Calculated properties

When hexagonal Rh1 Ru3 (P-6m2, no. 187) is calculated with DFT-r2SCAN, the ρλ perpendicular to the c-axis is 4.822 10⁻¹⁶ Ω m² and the c-axis resistivity–mean free path product is 7.653 10⁻¹⁶ Ω m².

When NiAs-type IrSn (P63/mmc) (-1.6% biaxial strain in the (0001) plane) is calculated with DFT-r2SCAN, the ρλ perpendicular to the c-axis is 9.796 10⁻¹⁶ Ω m², the c-axis resistivity–mean free path product is 15.01 10⁻¹⁶ Ω m², the strain energy E_s is 8.262 meV per atom and the mean in-plane stress σ_∥ (positive = tensile) is -4.318 GPa.

When α-NiS (P63/mmc) (at 10 GPa) is calculated with DFT-r2SCAN, the ρλ perpendicular to the c-axis is 15.22 10⁻¹⁶ Ω m² and the c-axis resistivity–mean free path product is 7.124 10⁻¹⁶ Ω m².

We ran DFT-r2SCAN on AlB2-type scandium diboride (P6/mmm, no. 191) and found that its ρλ perpendicular to the c-axis is 9.932 10⁻¹⁶ Ω m² and its c-axis resistivity–mean free path product is 12.08 10⁻¹⁶ Ω m².

When hexagonal palladium monoselenide (P6₃/mmc, no. 194) is calculated with DFT-PBEsol, the ρλ perpendicular to the c-axis is 16.34 10⁻¹⁶ Ω m² and the c-axis resistivity–mean free path product is 8.117 10⁻¹⁶ Ω m².

When aluminium ((001) in-plane biaxial strain of +1.5%) is calculated with DFT-PBEsol, the ρλ perpendicular to the c-axis is 4.999 10⁻¹⁶ Ω m² and the c-axis resistivity–mean free path product is 5.185 10⁻¹⁶ Ω m².

When Pt (Fm-3m) (-1.5% biaxial strain in the (001) plane) is calculated with DFT-r2SCAN, the ρλ perpendicular to the c-axis is 3.592 10⁻¹⁶ Ω m², the c-axis resistivity–mean free path product is 3.650 10⁻¹⁶ Ω m², the strain energy E_s is 3.790 meV per atom and the mean in-plane stress σ_∥ (positive = tensile) is -3.575 GPa.

When V (Im-3m) (+1% biaxial strain in the (001) plane) is calculated with DFT-PBE, the ρλ perpendicular to the c-axis is 3.583 10⁻¹⁶ Ω m², the c-axis resistivity–mean free path product is 3.459 10⁻¹⁶ Ω m², the strain energy E_s is 1.713 meV per atom and the mean in-plane stress σ_∥ (positive = tensile) is 2.266 GPa.

When CsCl-type ruthenium monoaluminide ((001) in-plane biaxial strain of -3%) is calculated with WC, the ρλ perpendicular to the c-axis is 5.307 10⁻¹⁶ Ω m² and the c-axis resistivity–mean free path product is 5.669 10⁻¹⁶ Ω m².

We ran DFT-r2SCAN on tetragonal Hf2 Pd1 (I4/mmm, no. 139) (lattice parameters set to Hf₂Au values) and found that its ρλ perpendicular to the c-axis is 14.58 10⁻¹⁶ Ω m² and its c-axis resistivity–mean free path product is 9.091 10⁻¹⁶ Ω m².

When trigonal C1 N2 Ti2 V1 (P3m1, no. 156) is calculated with DFT-PBEsol, the ρλ perpendicular to the c-axis is 8.812 10⁻¹⁶ Ω m², the c-axis resistivity–mean free path product is 9.713 10⁻¹⁶ Ω m², the Hill-averaged Poisson ratio is 0.221, the longitudinal wave speed c_L in a polycrystal is 10.14 km s⁻¹, the speed of sound (shear waves, polycrystal) is 6.070 km s⁻¹ and the Debye temperature derived from elastic moduli is 956.1 K.

When trigonal palladium ditelluride (P-3m1, no. 164) ((0001) in-plane biaxial strain of +1.6%) is calculated with DFT-PBEsol, the ρλ perpendicular to the c-axis is 11.46 10⁻¹⁶ Ω m², the c-axis resistivity–mean free path product is 14.80 10⁻¹⁶ Ω m², the strain energy E_s is 4.748 meV per atom and the mean in-plane stress σ_∥ (positive = tensile) is 1.963 GPa.

We ran DFT-r2SCAN on rock-salt niobium(IV) carbide ((001) in-plane biaxial strain of +3%) and found that its ρλ perpendicular to the c-axis is 7.481 10⁻¹⁶ Ω m², its c-axis resistivity–mean free path product is 7.078 10⁻¹⁶ Ω m², its strain energy E_s is 43.19 meV per atom and its mean in-plane stress σ_∥ (positive = tensile) is 19.02 GPa.

When tetragonal Cd1 Ti2 (I4/mmm, no. 139) is calculated with DFT-PBE, the ρλ perpendicular to the c-axis is 15.62 10⁻¹⁶ Ω m² and the c-axis resistivity–mean free path product is 27.31 10⁻¹⁶ Ω m².

We ran DFT-r2SCAN on BaAlSi (P-6m2) and found that its ρλ perpendicular to the c-axis is 17.98 10⁻¹⁶ Ω m² and its c-axis resistivity–mean free path product is 45.88 10⁻¹⁶ Ω m².

We ran DFT-r2SCAN on HfRuNiSi2 (I-4m2) and found that its ρλ perpendicular to the c-axis is 16.24 10⁻¹⁶ Ω m², its c-axis resistivity–mean free path product is 8.964 10⁻¹⁶ Ω m², its Hill-averaged Poisson ratio is 0.288, its longitudinal wave speed c_L in a polycrystal is 6.049 km s⁻¹, its speed of sound (shear waves, polycrystal) is 3.301 km s⁻¹ and its Debye temperature derived from elastic moduli is 452.1 K.

We ran revPBE+D3(BJ) on hcp metallic lithium (-3% axial strain in the [0001] direction) and found that its ρλ perpendicular to the c-axis is 9.125 10⁻¹⁶ Ω m² and its c-axis resistivity–mean free path product is 8.301 10⁻¹⁶ Ω m².

We ran DFT-PBEsol on hexagonal C2 Ta1 Zr1 (P-6m2, no. 187) and found that its ρλ perpendicular to the c-axis is 9.736 10⁻¹⁶ Ω m² and its c-axis resistivity–mean free path product is 8.769 10⁻¹⁶ Ω m².

We ran DFT-PBEsol on gamma-titanium monoaluminide ((001) in-plane biaxial strain of -1.5%) and found that its ρλ perpendicular to the c-axis is 7.719 10⁻¹⁶ Ω m², its c-axis resistivity–mean free path product is 9.691 10⁻¹⁶ Ω m² and its mean in-plane stress σ_∥ (positive = tensile) is -2.489 GPa.

We ran DFT-PBEsol on hcp Cd (P63/mmc) and found that its ρλ perpendicular to the c-axis is 12.60 10⁻¹⁶ Ω m² and its c-axis resistivity–mean free path product is 10.64 10⁻¹⁶ Ω m².

We ran DFT-PBEsol on cubic tantalum metal (Im-3m, no. 229) ((001) in-plane biaxial strain of +0.5%) and found that its ρλ perpendicular to the c-axis is 4.186 10⁻¹⁶ Ω m², its c-axis resistivity–mean free path product is 4.090 10⁻¹⁶ Ω m², its strain energy E_s is 0.732 meV per atom and its mean in-plane stress σ_∥ (positive = tensile) is 1.285 GPa.

When ZrCu (P4/nmm) is calculated with DFT-PBEsol, the ρλ perpendicular to the c-axis is 9.301 10⁻¹⁶ Ω m² and the c-axis resistivity–mean free path product is 13.18 10⁻¹⁶ Ω m².

When alpha-NbPd₃ is calculated with DFT-PBEsol, the ρλ perpendicular to the c-axis is 11.78 10⁻¹⁶ Ω m² and the c-axis resistivity–mean free path product is 18.35 10⁻¹⁶ Ω m².

We ran DFT-PBEsol on blue gold (AuIn₂) ((001) in-plane biaxial strain of +1.6%) and found that its ρλ perpendicular to the c-axis is 10.96 10⁻¹⁶ Ω m², its c-axis resistivity–mean free path product is 11.77 10⁻¹⁶ Ω m², its strain energy E_s is 2.270 meV per atom and its mean in-plane stress σ_∥ (positive = tensile) is 1.307 GPa.